Calculated properties

Calculations on Y3MgIn2 (space group Cmmm) with DFT (r2SCAN) yield an ε_2^inter(0.5 eV) of 15, an ε_2^inter(0.75 eV) of 15, an ε_2^inter(1 eV) of 19, an ε_2^inter(1.25 eV) of 31, an ε_2^inter(1.5 eV) of 33 and an ε_2^inter(2 eV) of 26.